DFT results

Compound & Space group & Method & Remark & Result \\
\hline
CaLaAuSSe2 & #63 & r2SCAN & - & unit-cell volume (Z = 4) 599.1 Å³; volume per atom 24.96 Å³ \\
ordered Ba0.5Sr0.5TiO3 & #6 & rigid-ion Morse (force field) & doubtful & unit-cell volume (10 atoms) 124.5 Å³ \\
delafossite CuAlO2 & R-3m & SevenNet-l3i5 (machine-learned potential) & - & unit-cell volume (hexagonal axes) 122.7 Å³; number of formula units Z 3 \\
Ni3Fe2(SeO3)6·2H2O & P-1 & r2SCAN+U & - & unit-cell volume 426.6 Å³; number of atoms in the cell 35 \\
Zr3Sc3Rh4In6 & #38 & r2SCAN & - & unit-cell volume (Z = 2) 638.5 Å³ \\
L12 TiNi3 & Pm-3m & EAM (force field) & - & unit-cell volume 48.80 Å³; number of atoms in the cell 4; volume per atom 12.20 Å³ \\
Y2Sc2AlN5 & C2/m & PET-OMAD-S (machine-learned potential) & - & unit-cell volume (Z = 2) 238.0 Å³ \\
Sn2SiGe3 & Cm & PET-OMAD-S (machine-learned potential) & - & unit-cell volume 620.1 Å³; number of atoms in the cell 24 \\
Pb3MgZnSn3S8 & #8 & PBEsol & - & unit-cell volume (32 atoms) 719.8 Å³ \\
Al4P3As & R3m & PBEsol & - & unit-cell volume (hexagonal axes) 505.4 Å³; number of formula units Z 3 \\
Ta3AgAu & #8 & PET-OMAD-S (machine-learned potential) & - & unit-cell volume (Z = 6) 515.1 Å³; volume per atom 17.17 Å³ \\
Ti6In2N & P-3m1 & PET-OMat-S (machine-learned potential) & - & unit-cell volume (9 atoms) 147.5 Å³ \\
Ru2Al3 & #139 & PBE & - & unit-cell volume 138.1 Å³; number of formula units Z 2 \\
SrAu2Sn2 & #11 & PBEsol & - & unit-cell volume 246.3 Å³; number of atoms in the cell 10 \\
elemental silicon (Si) & #11 & PBEsol & - & unit-cell volume (10 atoms) 206.1 Å³ \\
niobium monoarsenide (NbAs) & #109 & LAK & - & unit-cell volume 144.7 Å³; number of formula units Z 4 \\
anatase-type tin(IV) oxide & - & RPBE & - & unit-cell volume (12 atoms) 172.7 Å³ \\
TaNb3B4 & #8 & r2SCAN+SOC & - & unit-cell volume 181.8 Å³; number of formula units Z 2 \\
RuPtP & #216 & PET-OMAD-S (machine-learned potential) & - & unit-cell volume (Z = 4) 170.5 Å³ \\
cristobalite-type aluminium orthophosphate & #82 & PBE & - & unit-cell volume (Z = 2) 192.4 Å³ \\
La2Pd2Sn & Immm & PET-OMat-S (machine-learned potential) & - & unit-cell volume 248.3 Å³; number of atoms in the cell 10 \\
HfZrSe3 & #148 & r2SCAN & - & unit-cell volume (hexagonal axes, 30 atoms) 703.5 Å³ \\
Cs2Te5 & #12 & HSE06 & - & unit-cell volume 613.8 Å³; number of atoms in the cell 14 \\
GaAl2Sb3 & #156 & r2SCAN & - & unit-cell volume (Z = 1) 176.0 Å³; volume per atom 29.34 Å³ \\